crystal	symmetry	theory	result
PbAg2SrBr6	R-3	r2SCAN+rVV10	electric field gradient Vzz at Pb -3.88 ×10²¹ V/m²; Pb quadrupolar asymmetry parameter ηQ 0.00; electric field gradient Vzz at Br 11.7 ×10²¹ V/m²; Br quadrupolar asymmetry parameter ηQ 0.26; Br quadrupolar coupling constant CQ (absolute value) 87.0 MHz; highest Br NQR frequency 44.0 MHz
Cu6OF11	P1	r2SCAN	electric field gradient Vzz at O -18.2 ×10²¹ V/m²; O quadrupolar asymmetry parameter ηQ 0.33; O quadrupolar coupling constant CQ (absolute value) 11.2 MHz; highest O NQR frequency 3.30 MHz
Sc2YTl3Se6	C2/m	r2SCAN+rVV10	electric field gradient Vzz at Y 1.32 ×10²¹ V/m²; Y quadrupolar asymmetry parameter ηQ 0.58; electric field gradient Vzz at Sc 0.164 ×10²¹ V/m²; Sc quadrupolar asymmetry parameter ηQ 0.28; Sc quadrupolar coupling constant CQ (absolute value) 0.874 MHz; highest Sc NQR frequency 0.186 MHz
NiAgAu2	P4/mmm	r2SCAN	electric field gradient Vzz at Ni -3.05 ×10²¹ V/m²; Ni quadrupolar asymmetry parameter ηQ 0.00; Ni quadrupolar coupling constant CQ (absolute value) 12.0 MHz; highest Ni NQR frequency 5.98 MHz; electric field gradient Vzz at Ag -1.93 ×10²¹ V/m²; Ag quadrupolar asymmetry parameter ηQ 0.00
Zn4PtPd3La2	P-4m2	r2SCAN	electric field gradient Vzz at La -1.55 ×10²¹ V/m²; La quadrupolar asymmetry parameter ηQ 0.46; La quadrupolar coupling constant CQ (absolute value) 7.74 MHz; highest La NQR frequency 1.62 MHz
VAgTeO5	P2_1/c	r2SCAN	electric field gradient Vzz at Te -46.6 ×10²¹ V/m²; Te quadrupolar asymmetry parameter ηQ 0.30
UCr4C4	I4/m	r2SCAN	electric field gradient Vzz at Cr -3.19 ×10²¹ V/m²; Cr quadrupolar asymmetry parameter ηQ 0.48; Cr quadrupolar coupling constant CQ (absolute value) 11.6 MHz; highest Cr NQR frequency 6.00 MHz; electric field gradient Vzz at C 0.88 ×10²¹ V/m²; C quadrupolar asymmetry parameter ηQ 0.14
Ti3Mn3S8	R-3m	r2SCAN	electric field gradient Vzz at Ti 1.35 ×10²¹ V/m²; Ti quadrupolar asymmetry parameter ηQ 0.60; Ti quadrupolar coupling constant CQ (absolute value) 8.08 MHz; highest Ti NQR frequency 1.67 MHz
Ni12AlSb3	P4/mmm	r2SCAN	electric field gradient Vzz at Al -0.06 ×10²¹ V/m²; Al quadrupolar asymmetry parameter ηQ 0.00; Al quadrupolar coupling constant CQ (absolute value) 0.221 MHz; highest Al NQR frequency 0.066 MHz
Al12CoFe	Amm2	r2SCAN	electric field gradient Vzz at Fe 2.31 ×10²¹ V/m²; Fe quadrupolar asymmetry parameter ηQ 0.43; electric field gradient Vzz at Co 1.79 ×10²¹ V/m²; Co quadrupolar asymmetry parameter ηQ 0.26; Co quadrupolar coupling constant CQ (absolute value) 18.2 MHz; highest Co NQR frequency 3.86 MHz
BaMnP2O8	P-3	r2SCAN+U	electric field gradient Vzz at Ba 8.87 ×10²¹ V/m²; Ba quadrupolar asymmetry parameter ηQ 0.00; Ba quadrupolar coupling constant CQ (absolute value) 50.6 MHz; highest Ba NQR frequency 25.3 MHz; electric field gradient Vzz at Mn -0.96 ×10²¹ V/m²; Mn quadrupolar asymmetry parameter ηQ 0.00
NiMg2CaBa	P4/mmm	r2SCAN	electric field gradient Vzz at Ca -3.48 ×10²¹ V/m²; Ca quadrupolar asymmetry parameter ηQ 0.00; Ca quadrupolar coupling constant CQ (absolute value) 3.43 MHz; highest Ca NQR frequency 0.735 MHz
MoAc2YO6	P2_1/c	r2SCAN+U	electric field gradient Vzz at Y 1.49 ×10²¹ V/m²; Y quadrupolar asymmetry parameter ηQ 0.32; electric field gradient Vzz at Ac -27.5 ×10²¹ V/m²; Ac quadrupolar asymmetry parameter ηQ 0.16; electric field gradient Vzz at Mo -0.59 ×10²¹ V/m²; Mo quadrupolar asymmetry parameter ηQ 0.79
Na5ICl4	I4/m	r2SCAN+rVV10	electric field gradient Vzz at I 0.36 ×10²¹ V/m²; I quadrupolar asymmetry parameter ηQ 0.00; I quadrupolar coupling constant CQ (absolute value) 5.96 MHz; highest I NQR frequency 1.79 MHz; electric field gradient Vzz at Cl -0.65 ×10²¹ V/m²; Cl quadrupolar asymmetry parameter ηQ 0.98
vacancy-ordered double perovskite Cs2PtBr6	Fm-3m	r2SCAN+rVV10	electric field gradient Vzz at Cs 0.00 ×10²¹ V/m²; electric field gradient Vzz at Pt 0.00 ×10²¹ V/m²; electric field gradient Vzz at Br 56.9 ×10²¹ V/m²; Br quadrupolar asymmetry parameter ηQ 0.00; Br quadrupolar coupling constant CQ (absolute value) 425 MHz; highest Br NQR frequency 212 MHz
Hf2ScYAs4	P2/m	r2SCAN	electric field gradient Vzz at Y 0.62 ×10²¹ V/m²; Y quadrupolar asymmetry parameter ηQ 0.63; electric field gradient Vzz at Sc 0.48 ×10²¹ V/m²; Sc quadrupolar asymmetry parameter ηQ 0.34; Sc quadrupolar coupling constant CQ (absolute value) 2.58 MHz; highest Sc NQR frequency 0.546 MHz
Pd4VTa	Pmmm	r2SCAN	electric field gradient Vzz at Ta -6.97 ×10²¹ V/m²; Ta quadrupolar asymmetry parameter ηQ 0.25; Ta quadrupolar coupling constant CQ (absolute value) 534 MHz; highest Ta NQR frequency 114 MHz; electric field gradient Vzz at V 2.20 ×10²¹ V/m²; V quadrupolar asymmetry parameter ηQ 0.73
CuGeSe3	P21/m	r2SCAN+rVV10	electric field gradient Vzz at Cu 0.72 ×10²¹ V/m²; Cu quadrupolar asymmetry parameter ηQ 0.31; Cu quadrupolar coupling constant CQ (absolute value) 3.85 MHz; highest Cu NQR frequency 1.96 MHz; electric field gradient Vzz at Ge -1.66 ×10²¹ V/m²; Ge quadrupolar asymmetry parameter ηQ 0.62
AgCu3	P2_1/m	r2SCAN	electric field gradient Vzz at Ag -1.08 ×10²¹ V/m²; Ag quadrupolar asymmetry parameter ηQ 0.39
Al6CrHf	P4/mmm	r2SCAN	electric field gradient Vzz at Hf -1.23 ×10²¹ V/m²; Hf quadrupolar asymmetry parameter ηQ 0.00; Hf quadrupolar coupling constant CQ (absolute value) 100 MHz; highest Hf NQR frequency 21.5 MHz; electric field gradient Vzz at Cr 0.49 ×10²¹ V/m²; Cr quadrupolar asymmetry parameter ηQ 0.00
LaMg3In4	P4/mmm	r2SCAN	electric field gradient Vzz at In -4.04 ×10²¹ V/m²; In quadrupolar asymmetry parameter ηQ 0.93; In quadrupolar coupling constant CQ (absolute value) 75.4 MHz; highest In NQR frequency 11.7 MHz
NbCuCs2Se4	Fddd	r2SCAN+rVV10	electric field gradient Vzz at Se 8.25 ×10²¹ V/m²; Se quadrupolar asymmetry parameter ηQ 0.42
InNp2F8	C2/m	r2SCAN+U	electric field gradient Vzz at In -1.02 ×10²¹ V/m²; In quadrupolar asymmetry parameter ηQ 0.48; In quadrupolar coupling constant CQ (absolute value) 19.1 MHz; highest In NQR frequency 3.13 MHz
Pt4Ni3Cr2	C2/m	r2SCAN	electric field gradient Vzz at Cr 0.96 ×10²¹ V/m²; Cr quadrupolar coupling constant CQ (absolute value) 3.47 MHz; highest Cr NQR frequency 1.78 MHz
Pt3PdTa	C2/c	r2SCAN	electric field gradient Vzz at Ta 11.5 ×10²¹ V/m²; Ta quadrupolar coupling constant CQ (absolute value) 881 MHz; highest Ta NQR frequency 187 MHz; electric field gradient Vzz at Pd -7.50 ×10²¹ V/m²; Pd quadrupolar asymmetry parameter ηQ 0.89
pyrochlore Ti2Eu2O7	-	r2SCAN	electric field gradient Vzz at Ti 3.60 ×10²¹ V/m²; Ti quadrupolar asymmetry parameter ηQ 0.00; Ti quadrupolar coupling constant CQ (absolute value) 21.5 MHz; highest Ti NQR frequency 4.61 MHz